With r2SCAN+rVV10, we obtain for Bi (I4/mmm) a volume of the unit cell of 134.1 Å³ and a number of atoms in the cell of 4.